Calculations on monoclinic Na₃Sb₃O₆(AsO₄)₂ (space group P2₁/c) with DFT (r2SCAN) yield an electron effective mass of 0.36 m0.

With DFT (LDA), we obtain for Ga2GeO5 (space group Cmcm) (remark: doubtful: it includes the strain energy of another functional's geometry) an E_f of -2.03 eV atom⁻¹.

Calculations on orthorhombic NaNpO₂(CO₃) (space group Pmn2₁) with r²SCAN and HSE06 yield an ε_inf of 2.66, a lattice contribution to the static dielectric constant of 4.04, a refractive index n of 1.63, a refractive index anisotropy (Δn) of 0.066, a below-gap reflectance of 0.058 and an electronic polarizability of 9.68 Å³ per formula unit.

With EAM (force field), we obtain for tetragonal Ag₇Al (space group I4/mmm) a volume per atom of 17.0 A^3/atom.

Calculations on tetragonal La₄GaGe₂ (space group I-42d) with DFT (r2SCAN) yield an unscreened free-carrier plasma energy ħω_p of 1.67 eV, a lowest volume plasmon energy Ep of 12.97 eV, an opaque-surface solar absorptance α_sol of 49 %, a T_vis of a 10 nm film of 29 %, a width of the photon-energy range with hyperbolic dispersion of 0.00 eV and an average interband contribution to Im(ε) in the 800–2500 nm range of 30.

With DFT (r2SCAN), we obtain for tetragonal Ti₂NbAu (space group P4/mmm) a density of states at the Fermi energy of 1.00 per eV per atom.

With DFT (r2SCAN), we obtain for trigonal Co₅RhPt₂ (space group P3m1) an E_f of -0.01 eV atom⁻¹.

Calculations on orthorhombic Sc₁₂Ni₅Al (space group Immm) with DFT (r2SCAN) yield a mean atoms-in-molecules (AIM) basin volume for Sc of 15.0 Å^3, a mean atoms-in-molecules (AIM) basin volume for Ni of 26.1 Å^3 and a mean atoms-in-molecules (AIM) basin volume for Al of 38.8 Å^3.